Zr5CdPb3 [P63/mcm]
functional: PBEsol, quasi-harmonic to first order, at constant pressure, with the electrons' part, if any
isobaric heat capacity C_p at room temperature (PBEsol): 225.0 J/(mol K)

La7Lu [P-6m2]
functional: PBEsol, quasi-harmonic to first order, at constant pressure, with the electrons' part, if any
isobaric heat capacity C_p at room temperature (PBEsol): 206.4 J/(mol K)

B2 LaMg
functional: PBEsol, quasi-harmonic to first order, at constant pressure
isobaric heat capacity C_p at room temperature (PBEsol): 50.0 J/(mol K)

Ta3BN [Pnma]
functional: PBEsol, quasi-harmonic to first order, at constant pressure
isobaric heat capacity C_p at room temperature (PBEsol): 102.0 J/(mol K)